Computed values

Crystal	Space group	Functional	Remark	Result
Pb2MgTeO6	R3	DFT-r2SCAN	-	total magnetic moment 0.00 μB/formula unit
Mn5V4O12	C2/c, No. 15	mBEEF	-	total spin moment 31.00 μB/formula unit
Pt7NbB	P4/mcc, No. 124	r2SCAN+rVV10	-	total magnetic moment 0.00 μB per formula unit
Nb2Ra2O7	Cmc21, No. 36	r2SCAN+rVV10	-	magnetic moment 0.00 μB/formula unit
Pb3ZnPt4Ce2	P-4m2, No. 115	PBEsol+SOC	another spin order may be lower	magnetic moment per formula unit 1.27 μB
Hf2TaTiO8	C222	DFT-PBEsol	another spin order may be lower	net magnetic moment per formula unit 0.60 μB
SrRb2F4	Pbam, No. 55	r2SCAN+rVV10	-	net magnetic moment 0.00 μB per formula unit
Zn2Cu2LuP3	R-3m, No. 166	DFT-r2SCAN	-	magnetic moment 0.00 μB/formula unit
V2MoO8	Cmm2	r2SCAN+rVV10	-	net moment per formula unit 0.00 μB
PtFeB	Cmcm, No. 63	DFT-r2SCAN	the magnetic order is undecided	total spin moment per formula unit 0.00 μB
BiCoO	R-3m, No. 166	DFT-r2SCAN	another spin order may be lower	net magnetic moment per formula unit 2.74 μB
AgCoSc3	Fmmm, No. 69	DFT-r2SCAN	-	net magnetic moment 0.00 μB/formula unit
bixbyite In2O3	Ia-3, No. 206	r2SCAN+rVV10	-	magnetic moment 0.00 μB per formula unit
Ga4Pd7Co	Pm, No. 6	DFT (LDA)	the magnetic order is undecided	magnetic moment per formula unit 0.00 μB
TiBe3N3	P63/mmc, No. 194	DFT-r2SCAN	-	magnetic moment 0.00 μB/formula unit
TiO2-II	Pbcn, No. 60	r2SCANh	-	magnetic moment 0.00 μB per formula unit